{"compound": "Hf3TaC4", "space_group": "#221", "method": "PBEsol", "cell volume [Å³]": 94.82, "number of formula units Z": 1}
{"compound": "Ti2Ni3Si", "space_group": "P63/mmc", "method": "PBEsol", "volume of the conventional unit cell (12 atoms) [Å³]": 146.5}
{"compound": "lutetium oxyiodide (LuOI)", "space_group": "#129", "method": "r2SCAN", "volume of the unit cell [Å³]": 142.7, "number of formula units Z": 2, "volume per atom [Å³]": 23.78}
{"compound": "LiLu3O5", "space_group": "#63", "method": "HSE06", "unit-cell volume (36 atoms) [Å³]": 442.8}
{"compound": "YPd2Al2", "space_group": "#139", "method": "r2SCAN", "unit cell volume [Å³]": 185.2, "number of atoms in the cell": 10}
{"compound": "Cs2CdTiSe4", "space_group": "#70", "method": "r2SCAN", "unit cell volume [Å³]": 2346, "number of formula units Z": 8, "volume per atom [Å³]": 36.65}
{"compound": "ZrPd5Ga", "space_group": "#123", "method": "LDA", "volume of the conventional unit cell (7 atoms) [Å³]": 107.7, "volume per atom [Å³]": 15.38}
{"compound": "copper (Cu)", "space_group": "#139", "method": "LDA", "conventional cell volume [Å³]": 22.07, "number of atoms in the cell": 2, "volume per atom [Å³]": 11.04}
{"compound": "edgarbaileyite (Hg6Si2O7)", "method": "r2SCAN", "volume of the unit cell (30 atoms) [Å³]": 545.4}
{"compound": "S", "space_group": "Pm-3m", "method": "LDA", "cell volume [Å³]": 16.12, "number of atoms in the cell": 1}
{"compound": "PbThF8", "space_group": "#2", "method": "r2SCAN+rVV10", "unit cell volume [Å³]": 274.6, "number of atoms in the cell": 20}
{"compound": "Na2P3H", "space_group": "#2", "method": "r2SCAN", "volume of the unit cell (12 atoms) [Å³]": 243.2, "volume per atom [Å³]": 20.27}
{"compound": "ThSiSeS3", "space_group": "#5", "method": "r2SCAN", "volume of the conventional unit cell (24 atoms) [Å³]": 599.3}
{"compound": "In2Ga3AlP6", "space_group": "C2", "method": "GFN1-xTB (tight binding)", "conventional cell volume (Z = 2) [Å³]": 556.9}
{"compound": "SrAl3B", "space_group": "#2", "method": "r2SCAN", "unit cell volume [Å³]": 402.8, "number of formula units Z": 4}
{"compound": "In4N2AsSb", "space_group": "#25", "method": "PBEsol", "unit-cell volume (Z = 1) [Å³]": 178.4, "volume per atom [Å³]": 22.29}
{"compound": "TaNb3P4O4", "space_group": "#8", "method": "HSE06", "unit cell volume (24 atoms) [Å³]": 454.8, "volume per atom [Å³]": 18.95}
{"compound": "BaCuF4", "space_group": "#148", "method": "PBE", "unit cell volume (hexagonal axes) [Å³]": 901.3, "number of atoms in the cell": 54, "volume per atom [Å³]": 16.69}
{"compound": "BaSr3Ag4Se6", "space_group": "Cm", "method": "SevenNet-0 (machine-learned potential)", "unit-cell volume [Å³]": 757.3, "number of formula units Z": 2, "volume per atom [Å³]": 27.05}
{"compound": "Cu3Au-type TiIr3", "method": "OFR2", "cell volume V (Z = 1) [Å³]": 56.71}
{"compound": "ζ′-Au5Sn", "method": "HSE12", "cell volume (hexagonal axes, 18 atoms) [Å³]": 330.6}
{"compound": "vanadium(II) fluoride (VF2)", "space_group": "#149", "method": "r2SCAN+rVV10", "volume of the conventional unit cell [Å³]": 221.9, "number of formula units Z": 6}
{"compound": "CrVMoO6", "space_group": "#31", "method": "r2SCAN+U", "volume of the unit cell [Å³]": 186.3, "number of formula units Z": 2, "volume per atom [Å³]": 10.35}
{"compound": "BiAlF6", "space_group": "#148", "method": "r2SCAN", "conventional cell volume (hexagonal axes, 24 atoms) [Å³]": 331.9}
{"compound": "BeCdGe2As4", "space_group": "#82", "method": "PBEsol", "volume of the conventional unit cell [Å³]": 354.7, "number of atoms in the cell": 16, "volume per atom [Å³]": 22.17}
{"compound": "NaNi2TeO6", "space_group": "#5", "method": "r2SCAN", "cell volume [Å³]": 257.8, "number of atoms in the cell": 20, "volume per atom [Å³]": 12.89}
{"compound": "Li2In2S3Se", "space_group": "#5", "method": "r2SCAN+SOC", "unit cell volume [Å³]": 378.3, "number of formula units Z": 2}
{"compound": "Sc6Co3AsP2", "space_group": "#5", "method": "r2SCAN+rVV10", "unit cell volume [Å³]": 398.2, "number of formula units Z": 2, "volume per atom [Å³]": 16.59}
{"compound": "Ba2La2Ga9Al3Th2N18", "space_group": "#1", "method": "PBEsol", "volume of the unit cell [Å³]": 496.8, "number of formula units Z": 1}
{"compound": "MgZr3Ir2NiZn2", "space_group": "#38", "method": "r2SCAN", "unit-cell volume [Å³]": 306.4, "number of atoms in the cell": 18}
{"compound": "AuCu2AsS4", "space_group": "#111", "method": "PBE", "unit cell volume [Å³]": 161.8, "number of formula units Z": 1}
{"compound": "lanthanum stannate (La2Sn2O7)", "space_group": "#227", "method": "r2SCAN", "volume of the unit cell (Z = 8) [Å³]": 1235}